FeMoO4 [Cmcm] by PBEsol => cell volume V (Z = 4) 303.3 Å³, volume per atom 12.64 Å³
double perovskite IrLa2MgO6 by r2SCAN => cell volume V (20 atoms) 248.2 Å³, volume per atom 12.41 Å³
AgCuIn2S2Se2 [P1] by r2SCAN => cell volume V 195.7 Å³, number of formula units Z 1, volume per atom 24.47 Å³
cubic GaMo4S8 by r2SCAN+rVV10 => cell volume V 926.6 Å³, number of formula units Z 4
HgW8 [I4/mmm] by PBEsol => cell volume V (18 atoms) 290.3 Å³
AlNNi3O3 [Pm-3m] by r2SCAN => cell volume V 70.32 Å³, number of atoms in the cell 8
PdCu2Ga [P4/mmm] by HSE06 => cell volume V 53.18 Å³, number of formula units Z 1
Na2NbSe4Ta [P-6m2] by r2SCAN => cell volume V 162.3 Å³, number of formula units Z 1
CdHg4S2Se3 [Imm2] by LDA => cell volume V 533.0 Å³, number of formula units Z 2
IrS2 [P-1] by r2SCAN => cell volume V 1189 Å³, number of atoms in the cell 63, volume per atom 18.87 Å³
Al2MgSrZn [I-4m2] by MACE-MPA-0 (machine-learned potential) => cell volume V 233.8 Å³, number of formula units Z 2, volume per atom 23.38 Å³
HfP2ScTi2 [P4mm] by HSEsol => cell volume V (Z = 1) 94.62 Å³